{"compound": "BaSr(O2)2", "space_group": "C2/m", "method": "DFT-r2SCAN", "energy above hull [meV/atom]": 37, "cohesive energy [eV/atom]": 4.59, "density [g/cm³]": 5.13}
{"compound": "Au3SbS3", "space_group": "R3c", "system": "electrons", "method": "r2SCAN + SOC", "Seebeck coefficient at 600 K (doping 1e+18 per cm³) [μV/K]": -626, "Seebeck coefficient at 600 K (doping 1e+19 per cm³) [μV/K]": -428, "Seebeck coefficient at 600 K (doping 1e+20 per cm³) [μV/K]": -235, "Seebeck coefficient at 600 K (doping 1e+21 per cm³) [μV/K]": -74}
{"compound": "C3H7O2N", "space_group": "P-1, triclinic", "method": "r2SCAN+rVV10 shifted to the HSE06 gap", "refractive index at 589 nm (at 15° from c)": 1.45, "refractive index at 589 nm (at 26° from b)": 1.57, "refractive index at 589 nm (at 21° from a)": 1.60}
{"compound": "(N2H5)2(C2N8)", "space_group": "P-1", "method": "r2SCAN+rVV10", "electrons per atom (filled shells, C 2p)": 2.4, "band centre from the valence band top (filled shells, C 2p) [eV]": -5.78, "electrons per atom (filled shells, H 1s)": 0.5, "band centre from the valence band top (filled shells, H 1s) [eV]": -6.87, "electrons per atom (filled shells, N 2p)": 3.5, "band centre from the valence band top (filled shells, N 2p) [eV]": -4.37}
{"compound": "La3PS6", "space_group": "Cmc2_1, orthorhombic", "method": "r2SCAN+rVV10", "computed least direct gap slope with log volume [eV]": 2.25, "hydrostatic bulk modulus [GPa]": 47.3}
{"compound": "C8H11Cl2N3O4", "space_group": "P-1", "method": "r2SCAN+rVV10 shifted to the HSE06 gap", "refractive index at 589 nm (at 37° from c)": 1.55, "refractive index at 589 nm (at 53° from c)": 1.75, "refractive index at 589 nm (at 33° from a)": 1.80}
{"compound": "InGa2Al3As4Sb2", "space_group": "Cm, monoclinic", "method": "DFT-PBEsol", "formation energy [eV/atom]": -0.23}
{"compound": "Ba3LaTc2O9", "space_group": "P63/mmc", "method": "DFT-r2SCAN", "field gradient Vzz (La) [×10²¹ V/m²]": -9.26, "field gradient's asymmetry (La)": 0.00, "quadrupole coupling size (La) [MHz]": 46.1, "highest NQR line (La) [MHz]": 9.88, "field gradient Vzz (Tc) [×10²¹ V/m²]": -2.41, "field gradient's asymmetry (Tc)": 0.00}
{"compound": "La2UO3Te2", "space_group": "P4/nmm", "method": "DFT-r2SCAN", "shear modulus [GPa]": 41, "Young's modulus [GPa]": 105}
{"compound": "TlBeF3", "space_group": "Pnma", "method": "DFT-r2SCAN", "energy above hull [meV/atom]": 0.0, "cohesive energy [eV/atom]": 4.62, "density [g/cm³]": 5.80, "formation energy with spin-orbit coupling [eV/atom]": -2.872}
{"compound": "Ba2YMoO6", "space_group": "P-1, triclinic", "system": "(1 -1 0) slab, top layer O, then YMoO2, from the bulk band edges", "method": "r2SCAN+U", "surface ionization energy [eV]": 4.05}
{"compound": "Sb_Ge at the NiGe(001)/Ge(001) interface", "system": "at a coverage of 1.03 × 10¹⁴ atoms cm⁻²", "method": "DFT-HSE06", "remark": "the contact is strongly strained; the reference site may not be converged; an idealized interface; the same calculation in r2SCAN failed its lab check", "segregation energy (from the interior of Ge) [eV]": -1.16, "segregation energy (from the interior of NiGe) [eV]": -0.67, "partition energy (inside NiGe less inside Ge) [eV]": -0.49}
{"compound": "Ca2AgScTe4", "space_group": "P2/m, monoclinic", "method": "HSE06 + SOC", "undoped Seebeck coefficient with scattering by density of states (600 K) [μV/K]": 169, "undoped Seebeck coefficient with scattering by density of states (900 K) [μV/K]": 28}
{"compound": "PdAu2", "space_group": "R-3m, rhombohedral", "system": "(11-20) slab, 7.1 Å thick", "method": "DFT-PBEsol", "work function [eV]": 5.18}
{"compound": "RbCrGeSe3", "space_group": "P2_1/m, monoclinic", "method": "r2SCAN+rVV10", "other spins edge below the valence band top [eV]": 0.14, "other spins edge above the conduction band bottom [eV]": 0.49}
{"compound": "TaPd2", "space_group": "Immm", "system": "-2.25% uniaxial strain along [001]", "method": "PET-OMat-S (machine-learned potential)", "lowest optical phonon at the zone centre (negative if imaginary) [cm⁻¹]": 110.1}